Simulation summary

With r²SCAN, we obtain for Mn9O17Y4 (space group P1, No. 1) (remark: another spin order may be lower) a magnetic moment of 5.01 μB/formula unit. With r²SCAN, we obtain for LiMnTe2 (space group Pnnm, No. 58) a magnetic moment of 4.0 μB/formula unit. With HSE, we obtain for Ba4O12Pb3Ti (space group Im-3m, No. 229) a magnetic moment of 0.00 μB/formula unit. Calculations on Ca2LaO6Ru (space group P21, No. 4) with r²SCAN yield a magnetic moment of 0.00 μB/formula unit. Calculations on Au3Ca3In (space group Pnma, No. 62) with GGA-PBEsol yield a magnetic moment of 0.00 μB/formula unit. With PBE+D3, we obtain for tetragonal iron hemiboride (space group I4/mcm, No. 140) a magnetic moment of 3.47 μB/formula unit. Calculations on GeIrMn2 (space group I-4m2, No. 119) with r²SCAN yield a magnetic moment of 0.00 μB/formula unit. With r²SCAN, we obtain for BiCl2NdO2 (space group P4/nmm, No. 129) (remark: 4f moments left out) a magnetic moment of 0.00 μB/formula unit. Calculations on cubic cobalt monoxide (space group Fm-3m, No. 225) with r2SCAN+U yield a magnetic moment of 0.00 μB/formula unit. With r2SCAN+U, we obtain for NiGaF6 (space group P312) a magnetic moment of 0.00 μB/formula unit. With DFT-LDA, we obtain for Co2CuTi3 (space group P-3m1, No. 164) a magnetic moment of 0.00 μB/formula unit. Calculations on Tb4IrAg (space group F-43m) with r²SCAN (remark: 4f moments left out) yield a magnetic moment of 0.00 μB/formula unit. With r²SCAN, we obtain for Li3AsO4 (trilithium arsenate) (space group I-42m, No. 121) a magnetic moment of 0.00 μB/formula unit. With PBE+U, we obtain for As7Co3Cu9Eu2 (space group P-6, No. 174) (remark: another spin order may be lower) a magnetic moment of 14.5 μB/formula unit. With r2SCAN+rVV10, we obtain for Ag2HgS3SeSn (space group Cm, No. 8) a magnetic moment of 0.00 μB/formula unit. With r²SCAN, we obtain for PdPtSn2 (space group P-3m1, No. 164) a magnetic moment of 0.00 μB/formula unit. With r2SCAN+U, we obtain for CuO8W2Zn (space group P1, No. 1) a magnetic moment of 0.00 μB/formula unit. Calculations on BrCl2OP (space group Pnma, No. 62) with r2SCAN+rVV10 yield a magnetic moment of 0.00 μB/formula unit. With GGA-PBEsol, we obtain for BaH5NaPt (space group Imm2, No. 44) a magnetic moment of 0.00 μB/formula unit. Calculations on CaF5Ti (space group C2/c, No. 15) with r2SCAN+U+rVV10 (remark: the magnetic order is undecided) yield a magnetic moment of 1.00 μB/formula unit. Calculations on Al5Ba3 (space group R-3m, No. 166) with r²SCAN yield a magnetic moment of 0.00 μB/formula unit. Calculations on Gd3H8Lu4O8Sc (space group P1, No. 1) with r²SCAN (remark: the magnetic order is undecided) yield a magnetic moment of 7.00 μB/formula unit. Calculations on HfN2Tm (space group R-3m, No. 166) with GGA-PBEsol (remark: 4f moments left out) yield a magnetic moment of 0.00 μB/formula unit. With r²SCAN, we obtain for PtRe47 (space group P-62m, No. 189) a magnetic moment of 0.00 μB/formula unit.